Simulation summary

Sn5In2 [R-3m, No. 166] was studied in r2SCAN meta-GGA (remark: elastically unstable), where its ρ_calc equals 7.23 g/cm^3.
Within HSE06 hybrid DFT, SnPt6Sr2 [C2/m, No. 12] (keeping the Sr2Ni6Sn lattice) is found to have a DOS within ~0.2 eV of E_F of 0.233 states/eV per atom.
ThSiSe [I4/mmm, No. 139] was studied in r2SCAN meta-GGA, where its real relative permittivity (n² − k²) at 633 nm equals 9.0 and its ε″(633 nm) equals 6.8.
NiCo3Si4 [R3, No. 146] was studied in r2SCAN meta-GGA, where its N(E_F) equals 0.41 per eV per atom.
Ag2Mg4La [Cmmm, No. 65] was studied in r2SCAN meta-GGA, where its shortest Ag–Ag bond length equals 2.74 Å, its shortest Mg–Ag bond length equals 2.79 Å and its shortest La–Ag bond length equals 3.40 Å.
Within r2SCAN meta-GGA, Ag5PdMg2 [Pbam, No. 55] is found to have an interband ε_2 at 3 eV of 7.2 and an interband ε_2 at 5 eV of 3.9.
Rh6B3As [P21/m] was studied in r2SCAN meta-GGA, where its As 4p orbital occupancy per atom equals 3.3 and its mean energy of the filled arsenic 4p states measured from the Fermi level equals -5.05 eV.
Fe3O10P2 [P21/c, No. 14] (temp. 600 K) was studied in r2SCAN+U, where its cubic anharmonic force as a percentage of the harmonic force at classical thermal displacements equals 21, its percent of heat-carrying phonon scattering due to four-phonon processes equals 29 and its tunnelling contribution as a percentage of thermal conductivity equals 43.
Within r2SCAN meta-GGA, RhRuV [P3m1, No. 156] is found to have a V 3d orbital occupancy per atom of 3.8, a mean energy of the filled vanadium 3d states measured from the Fermi level of -2.42 eV, a Ru 4d orbital occupancy per atom of 7.3, a mean energy of the filled ruthenium 4d states measured from the Fermi level of -2.97 eV, a Rh 4d orbital occupancy per atom of 8.2 and a mean energy of the filled rhodium 4d states measured from the Fermi level of -3.34 eV.
Within r2SCAN shifted to the HSE06 gap, triclinic V2Mg2O7 is found to have a photon energy hν at the 1 per micron onset of direct absorption of 4.39 eV, a calculated absorption threshold measured from the band-gap energy of 0.07 eV, a photon energy hν at the 10 per micron onset of direct absorption of 4.50 eV, a direct-transition absorption coefficient α(589 nm) of 0.00 per μm and a η_max of an ideal 0.5 μm thick solar cell (direct transitions only) of 0.0 %.
Within HSE06 hybrid DFT, a defect pair of calcium replacing gallium and manganese replacing gallium in wurtzite GaN [P63mc, No. 186] is found to have a donor level (+/0) above E_v of 0.85 eV, a donor level (+/0) below E_c of 2.35 eV, an acceptor level (0/−) above E_v of 1.35 eV, an acceptor level (0/−) below E_c of 1.85 eV, a double acceptor level (−/2−) above E_v of 2.42 eV and a double acceptor level (−/2−) below E_c of 0.77 eV.
Tl3I2Br [Immm, No. 71] was studied in HSE06 hybrid DFT, where its calculated lowest direct bandgap equals 2.58 eV, its calculated E_gap with SO coupling equals 2.25 eV and its calculated SOC-corrected minimum direct gap equals 2.25 eV.
237Np Mössbauer spectroscopy of NpRb2CsF8 [I-4m2, No. 119] was studied in r2SCAN meta-GGA, where its Np Mössbauer isomer shift with respect to NpAl2 equals -35 mm/s.
Within r2SCAN+rVV10, C24H28F10N2O6 [P-1] is found to have a VB1–VB2 splitting of 0.23 eV.
AgGdS2 [P41212, No. 92] was studied in r2SCAN shifted to the HSE06 gap, where its photon energy hν at the 1 per micron onset of direct absorption equals 2.83 eV, its calculated absorption threshold measured from the band-gap energy equals 0.11 eV, its photon energy hν at the 10 per micron onset of direct absorption equals 3.28 eV, its direct-transition absorption coefficient α(589 nm) equals 0.00 per μm and its η_max of an ideal 0.5 μm thick solar cell (direct transitions only) equals 6.5 %.
Within Boltzmann equation in the hybrid HSE06, with Si's mass set to 118.7, SiPN3 [P21, No. 4] (temperature: 300, mass of: Si, mass: 118.7) is found to have an off-diagonal share of the phonon thermal conductivity at room temperature in an HSE06 BTE calculation with the mass of one atomic species changed of 0.06 %, a four-phonon scattering fraction for heat-carrying phonons at room temperature (BTE, HSE06, one element's mass changed) of 2.8 %, a κ_L-weighted median phonon MFP at room temperature (HSE06 BTE, one element's atomic mass modified) of 575.2 nm, a lattice thermal conductivity along the a axis at room temperature from the Boltzmann transport equation using HSE06, with the mass of one element altered of 81.17 W/(m·K), a κ_ph,b (300 K, HSE06 BTE, modified mass for one atomic species) of 92.55 W/(m·K) and a κ_lat,c (300 K, BTE, HSE06, mass substitution on one element) of 77.37 W/(m·K).
Within r2SCAN meta-GGA, Ag5PtSr6 [Cmmm, No. 65] is found to have a real relative permittivity (n² − k²) at 633 nm of -0.17 and an ε″(633 nm) of 11.
IrVSi [P-6m2, No. 187] was studied in r2SCAN meta-GGA (remark: metallic, and in good metals electrons carry most of the heat), where its K/G equals 2.38, its longitudinal elastic wave velocity (v_l) equals 5.48 km/s, its transverse acoustic velocity equals 2.84 km/s, its mean sound velocity v_m equals 3.18 km/s, its Debye temperature (Θ_D) equals 397 K and its minimum phonon thermal conductivity equals 1.1 W/(m·K).
Within r2SCAN meta-GGA, Ni10NbCa [Pmmm, No. 47] is found to have a J_s of 0.29 T and a spin polarisation at the Fermi level of -45 %.
Ca4GeSe5 [I4, No. 79] was studied in r2SCAN and r2SCAN+rVV10, where its largest component of the Pockels tensor equals 12.0 pm/V, its maximum electro-optic figure of merit n³r equals 197 pm/V and its largest n³r divided by the dielectric constant along the field equals 15.5 pm/V.
Within r2SCAN meta-GGA, NiMnScGe2 [I-4m2, No. 119] is found to have a net spin moment of 0.00 μ_B/atom.
Within r2SCAN meta-GGA, Sn3Pd4MgCa2 [P-4m2, No. 115] is found to have a main component V_zz of the EFG tensor at Ca of 0.73 ×10²¹ V/m², an electric field gradient asymmetry η at the calcium nucleus of 0.20, an unsigned quadrupole coupling constant (QCC) of Ca of 0.722 MHz, a position of the highest-frequency peak in the calcium NQR spectrum of 0.154 MHz, a main component V_zz of the EFG tensor at Mg of 0.62 ×10²¹ V/m² and an electric field gradient asymmetry η at the magnesium nucleus of 0.00.
Ti4CSb2 [I4/mmm] was studied in PET-OMAD-S (machine-learned potential), where its E_form equals -0.67 eV atom⁻¹.
PbMn4Nb [F-43m, No. 216] was studied in DFT-LDA, where its net spin moment equals 0.44 μ_B/atom.
Be6RhNi [Fm-3m, No. 225] was studied in r2SCAN meta-GGA, where its mean atomic volume equals 9.0 Å³ per atom.
In2HgSe4 [P-42m, No. 111] (temperature: 600, bands: hse06, carriers: holes, doping: 19) was studied in perturbation theory (r2SCAN), where its high-frequency dielectric constant used as input to AMSET equals 7.7.
Within r2SCAN with HSE06's shift, TiNbLaOx glass (Ti:Nb:La = 71:24:5) (remark: a learned potential made the glass) is found to have a calculated E_g (Tauc) of 4.071 eV and an index of refraction (n) for 633 nm light of 2.362.
Within r2SCAN meta-GGA, BiInIrO6 [P-31c] (remark: may be too low, without LO-TO splitting) is found to have an upper limit of the phonon spectrum of 663 cm^-1.
Within r2SCAN meta-GGA, ZrAg4S4 [I-42m, No. 121] (remark: without LO-TO splitting) is found to have a highest Γ-point phonon frequency of 381 cm^-1.
Zn6FeSc2 [C2/m, No. 12] was studied in r2SCAN meta-GGA, where its C46 equals 23.7 GPa.
Rb2CdZnP2 [P-6m2] was studied in r2SCAN+rVV10, where its conduction-band effective mass equals 0.12 m_e.
The (11-20) surface of Ba2Pt6SiAs [R-3m] (10.0 Å film) was studied in MACE-MPA-0 (machine-learned potential), where its E_surf equals 0.90 J m⁻².